DFT results

Ca2RhPt3Si4 (space group P-4m2) was studied in r2SCAN, where its E_hull equals 0.0 meV per atom, its cohesive energy equals 5.57 eV/atom, its density of states at the Fermi level equals 0.31 per eV per atom, its bare electronic specific heat coefficient γ equals 7.3 mJ/(mol K²), its mass density equals 8.58 g/cm^3 and its E_form (SOC) equals -1.029 eV/atom.
HfNi4Al3 (space group No. 123) was studied in r2SCAN, where its E_hull equals 61 meV per atom, its cohesive energy equals 5.07 eV/atom, its density of states at the Fermi level equals 0.47 per eV per atom, its bare electronic specific heat coefficient γ equals 8.88 mJ/(mol K²), its mass density equals 7.98 g/cm^3 and its E_form (SOC) equals -0.605 eV/atom.
Within r2SCAN, Rh4Sn3P (space group No. 6) is found to have an E_hull of 74 meV per atom, a cohesive energy of 4.89 eV/atom, a density of states at the Fermi level of 0.45 per eV per atom, a bare electronic specific heat coefficient γ of 8.56 mJ/(mol K²), a mass density of 9.50 g/cm^3 and an E_form (SOC) of -0.517 eV/atom.
Within r2SCAN, Am7O12 (space group R-3) is found to have an E_hull of 0.0 meV per atom, a cohesive energy of 5.84 eV/atom, a density of states at the Fermi level of 0.39 per eV per atom, a bare electronic specific heat coefficient γ of 17.3 mJ/(mol K²), a mass density of 11.07 g/cm^3 and an E_form (SOC) of -3.301 eV/atom.
Within r2SCAN, CoRu3 (space group No. 59) is found to have an E_hull of 123 meV per atom, a cohesive energy of 5.78 eV/atom, a density of states at the Fermi level of 0.91 per eV per atom, a bare electronic specific heat coefficient γ of 8.56 mJ/(mol K²) and a mass density of 11.73 g/cm^3.
Na4AuPu3S8 (space group No. 12) was studied in r2SCAN, where its E_hull equals 65 meV per atom, its cohesive energy equals 4.13 eV/atom, its density of states at the Fermi level equals 0.35 per eV per atom, its bare electronic specific heat coefficient γ equals 13.3 mJ/(mol K²), its mass density equals 5.73 g/cm^3 and its E_form (SOC) equals -1.555 eV/atom.
Hf2Zr8MnSb5 (space group No. 97) was studied in r2SCAN, where its E_hull equals 5 meV per atom, its cohesive energy equals 5.32 eV/atom, its density of states at the Fermi level equals 0.68 per eV per atom, its bare electronic specific heat coefficient γ equals 25.4 mJ/(mol K²), its mass density equals 8.38 g/cm^3 and its E_form (SOC) equals -0.679 eV/atom.
NiAu (space group No. 129) was studied in r2SCAN, where its E_hull equals 87 meV per atom, its cohesive energy equals 3.95 eV/atom, its density of states at the Fermi level equals 0.67 per eV per atom, its bare electronic specific heat coefficient γ equals 3.16 mJ/(mol K²), its mass density equals 15.06 g/cm^3 and its E_form (SOC) equals 0.076 eV/atom.
Within r2SCAN+rVV10, KCu2Cl4 (space group No. 70) is found to have an E_hull of 62 meV per atom, a cohesive energy of 3.20 eV/atom, a density of states at the Fermi level of 0.80 per eV per atom, a bare electronic specific heat coefficient γ of 13.16 mJ/(mol K²) and a mass density of 3.07 g/cm^3.
Ta5W4 (space group I4/mmm) was studied in r2SCAN, where its E_hull equals 45 meV per atom, its cohesive energy equals 8.01 eV/atom, its density of states at the Fermi level equals 0.86 per eV per atom, its bare electronic specific heat coefficient γ equals 18.27 mJ/(mol K²), its mass density equals 17.86 g/cm^3 and its E_form (SOC) equals -0.051 eV/atom.
Within r2SCAN, Co2Pt9Zn (space group No. 123) is found to have an E_hull of 0.0 meV per atom, a cohesive energy of 5.38 eV/atom, a density of states at the Fermi level of 0.79 per eV per atom, a bare electronic specific heat coefficient γ of 22.3 mJ/(mol K²), a mass density of 18.41 g/cm^3 and an E_form (SOC) of -0.195 eV/atom.
Sc12Fe6Ga (space group No. 204) was studied in r2SCAN, where its E_hull equals 112 meV per atom, its cohesive energy equals 4.22 eV/atom, its density of states at the Fermi level equals 0.88 per eV per atom, its bare electronic specific heat coefficient γ equals 39.3 mJ/(mol K²) and its mass density equals 4.25 g/cm^3.